Simulation summary

Compound, Symmetry, Theory, Formation energy per atom [eV/atom]
Cd(NH3)I, C2/m, HSE06+D3, -0.41
LiVO3, R3c, DFT (PBE), -2.30
SmVO4, Ia-3d, r2SCAN meta-GGA, -3.14
CaLaRu4, "F-43m, no. 216", DFT (PBE), 0.04